Simulation summary

1. monoclinic C₄H₄BrCsN₂O₃ (P2₁/c): r²SCAN+rVV10 shear modulus 8.1 GPa, Young's modulus 20.7 GPa, Poisson ratio 0.27, density 2.76 g/cm³, hydrostatic bulk modulus 13.2 GPa, universal anisotropy index 1.2